Cd5TeS4 (I-4) / r2SCAN+rVV10 / calculated density: 5.09 g/cc / energy relative to competing phases: 16 meV atom⁻¹ / E_coh: 2.86 eV atom⁻¹
Al2TiTe5 (C2/m) / r2SCAN+rVV10 / calculated density: 4.87 g/cc / energy relative to competing phases: 39 meV atom⁻¹ / E_coh: 3.72 eV atom⁻¹ / DOS at the Fermi level: 0.37 per eV per atom
Ta5MoSi4 (P4/m) / DFT-r2SCAN / calculated density: 11.97 g/cc / mean nearest-neighbour distance: 2.521 Å / lattice constant a: 6.623 Å / cell parameter along the c axis: 3.519 Å / average of the 4 shortest interatomic distances from the Mo site: 2.564 Å
amorphous Ga50Sn23Zn18Zr9 oxide / r2SCAN+rVV10 (remark: a learned potential made the glass) / mass density (ρ): 5.66 g/cc
Co2Mn3Cr3O16 (Cm) / r2SCAN+U / calculated density: 4.83 g/cc
Ti2NbSb (P4/mmm) / DFT-r2SCAN / calculated density: 7.11 g/cc / energy relative to competing phases: 22 meV atom⁻¹ / E_coh: 4.98 eV atom⁻¹ / DOS at the Fermi level: 0.70 per eV per atom
amorphous Ti71Nb29 oxide / r2SCAN+rVV10 (remark: a learned potential made the glass) / mass density (ρ): 4.148 g/cc / Young's modulus (Y): 101 GPa / mean number of nearest neighbours around a cation: 5.62 / avg. bond length: 1.947 Å / energy of formation: -3.14 eV atom⁻¹
non-crystalline silicon-nitrogen (42.9 at.% Si and 57.1 at.% N) / r2SCAN+rVV10 (remark: a learned potential made the glass) / mass density (ρ): 3.06 g/cc
Zr2Re7N14 (Cmcm) / DFT-r2SCAN / calculated density: 10.54 g/cc / energy relative to competing phases: -20 meV atom⁻¹ / E_coh: 6.20 eV atom⁻¹ / DOS at the Fermi level: 0.10 per eV per atom
TlNi4O8 (I4/m) / DFT-r2SCAN / calculated density: 7.25 g/cc / E_coh: 4.28 eV atom⁻¹ / DOS at the Fermi level: 0.35 per eV per atom
Li4CuAgSb2 (P2/m) / r2SCAN+rVV10 / calculated density: 4.92 g/cc / energy relative to competing phases: 33 meV atom⁻¹ / E_coh: 2.89 eV atom⁻¹ / DOS at the Fermi level: 0.08 per eV per atom
non-crystalline aluminum silicon oxynitride (Si/(Al+Si) = 0.42, N/(N+O) = 0.37) / r2SCAN+rVV10 (remark: a learned potential made the glass) / mass density (ρ): 2.986 g/cc / Young's modulus (Y): 162.529 GPa / mean number of nearest neighbours around a cation: 4.205 / avg. bond length: 1.782 Å / energy of formation: -2.339 eV atom⁻¹
InCuS2 (P3m1) / DFT-HSE06 / calculated density: 5.160 g/cc / mean nearest-neighbour distance: 2.368 Å / lattice constant a: 3.779 Å / cell parameter along the c axis: 6.310 Å / average of the 6 shortest interatomic distances from the In site: 2.644 Å [observed: InCuS2 (chalcopyrite, I-42d): density 4.75 g/cm³]
Sr8Ti8C9 (P4/nmm) / DFT-r2SCAN / calculated density: 3.15 g/cc / E_coh: 5.25 eV atom⁻¹ / DOS at the Fermi level: 0.358 per eV per atom
Zn5Te4S (R3m) / DFT-r2SCAN / calculated density: 5.40 g/cc / energy relative to competing phases: 48 meV atom⁻¹ / E_coh: 2.53 eV atom⁻¹
Li2ScTiB6 (P2/m) / DFT-r2SCAN / calculated density: 2.87 g/cc / energy relative to competing phases: 68 meV atom⁻¹ / E_coh: 5.53 eV atom⁻¹ / DOS at the Fermi level: 0.21 per eV per atom
B1 cadmium oxide / rev-vdW-DF2 / calculated density: 7.991 g/cc / mean nearest-neighbour distance: 2.372 Å / lattice constant a: 4.744 Å / average of the 2 shortest interatomic distances from the Cd site: 2.372 Å [observed: density 8.2 g/cm³ (rock-salt), a = 4.695 Å (NaCl type, slightly oxygen-deficient, about CdO0.995)]
Sc2ZrC4 (P4/mmm) / DFT-PBEsol / calculated density: 4.66 g/cc / energy relative to competing phases: 1 meV atom⁻¹ / DOS at the Fermi level: 0.35 per eV per atom
LiCa7Sn4Se16 (C2/m) / DFT-r2SCAN / calculated density: 4.25 g/cc / energy relative to competing phases: 77 meV atom⁻¹ / E_coh: 3.84 eV atom⁻¹ / DOS at the Fermi level: 0.41 per eV per atom
CdZn4S5 (I-4) / r2SCAN+rVV10 / calculated density: 4.36 g/cc / energy relative to competing phases: 6 meV atom⁻¹ / E_coh: 3.27 eV atom⁻¹
BaSr3O3 (R3m) / DFT-r2SCAN / calculated density: 3.823 g/cc / mean nearest-neighbour distance: 2.449 Å / lattice constant a: 8.238 Å / cell parameter along the c axis: 9.938 Å / mean separation ⟨d⟩ between barium and its 3 closest neighbors: 2.555 Å / mean separation ⟨d⟩ between strontium and its 3 closest neighbors: 2.435 Å
vanadium diselenide (P-3m1), AFM, alternating (10-11) planes / rev-vdW-DF2 / calculated density: 5.902 g/cc / mean nearest-neighbour distance: 2.480 Å
BaSnF6 (R-3) / r2SCAN+rVV10 / calculated density: 5.41 g/cc / energy relative to competing phases: -121 meV atom⁻¹ / E_coh: 4.80 eV atom⁻¹
Hg3S2Te (P63mc) / DFT-r2SCAN / calculated density: 7.524 g/cc / mean nearest-neighbour distance: 2.612 Å / lattice constant a: 4.346 Å / cell parameter along the c axis: 21.42 Å / average of the 4 shortest interatomic distances from the Hg site: 2.672 Å